Computed values

Q: What does DFT (r2SCAN) give for the barium ruthenium oxide BaRu2O8 (C2/m, monoclinic)?
A: The bulk over shear modulus is 2.73, the longitudinal sound speed is 3.28 km/s, the transverse sound speed is 1.63 km/s, the mean sound speed is 1.83 km/s, the Debye temperature is 214 K and the minimum lattice thermal conductivity is 0.56 W/(m K).

Task: estimate the r2SCAN+rVV10 result for BiGa2O3F3 (P31m, trigonal).
Answer: net moment 0.0 μB/atom

Q: What does DFT (r2SCAN) give for intermetallic Ti2TaMo (Immm, orthorhombic)?
A: The bulk modulus is 166 GPa.

Task: estimate the DFT (r2SCAN) result for intermetallic NiIn2 (Fm-3m, cubic).
Answer: highest zone-centre vibration of the computed cell 194.8 cm⁻¹

Task: estimate the DFT (r2SCAN) result for ZrB (R-3m).
Answer: nearest neighbours (B–B) 1.84 Å and nearest neighbours (Zr–B) 2.52 Å

Q: What does r2SCAN+rVV10 with HSE06 band edges give for F replacing Se in ordered Mg0.5Zn0.5Se (P3m1, trigonal) (Wyckoff position 1b at (1/3, 2/3, 0.13))?
A: The transition level above valence band (+1/-1) is 2.46 eV and the transition level below conduction band (+1/-1) is 0.31 eV.

Task: estimate the DFT (r2SCAN) result for intermetallic Pd3Cu2Au6 (P-1, triclinic).
Answer: states at the Fermi level per eV per atom of its element (Pd 4d) 0.32, states at the Fermi level per eV per atom of its element (Cu 3d) 0.092 and states at the Fermi level per eV per atom of its element (Au 5d) 0.086

Task: estimate the DFT-PBEsol result for SrB2PtO6 (R-3, rhombohedral) (under biaxial strain of -2.4% in the (0001) plane).
Answer: volume 11 Å³/atom

Q: What does DFT (r2SCAN) give for an intermetallic MnFe8(100) slab (I4/mmm, tetragonal)?
A: The surface energy is 2.3 J/m2.

Q: What does r2SCAN with HSE06 band edges give for antisite S on the As sublattice in Cu6As4S9 (P1, triclinic) (1a position (0.87, 0.29, 0.37), optimal growth conditions for forming this defect) (remark: further charges may be stable)?
A: The formation energy with Fermi level in mid gap is 1.17 eV.

Task: estimate the r2SCAN+rVV10 result for a Ti2N(110)/Nb2AlC(10-10) junction.
Answer: work of separation 3.60 J/m², shortest distance across 2.12 Å and contact potential -0.79 eV

Q: What does r2SCAN+SOC give for the silver cadmium indium selenide AgCdInSe3 (Cm, monoclinic) (remark: The undoped crystal's own electrons and holes change the coefficient by 10 μV/K or more up to 10¹⁸ per cm³ at 300 K, up to 10¹⁹ at 600 K and up to 10²⁰ at 900 K, and the second set's often at heavier doping and lower temperature too. Those values, of which some even have their sign reversed, hang on the gap, and on giving electrons and holes the same relaxation time. r2SCAN usually makes a gap too narrow. HSE06 gives these bands a gap of 0.71 eV)?
A: The undoped conductivity over relaxation time (best conducting, 300 K) is 0.059 ×10¹⁸ per Ω m s, the undoped conductivity over relaxation time (best conducting, 600 K) is 0.82 ×10¹⁸ per Ω m s, the undoped conductivity over relaxation time (best conducting, 900 K) is 2.2 ×10¹⁸ per Ω m s, the undoped conductivity over relaxation time (second, 300 K) is 0.033 ×10¹⁸ per Ω m s, the undoped conductivity over relaxation time (second, 600 K) is 0.50 ×10¹⁸ per Ω m s and the undoped conductivity over relaxation time (second, 900 K) is 1.4 ×10¹⁸ per Ω m s.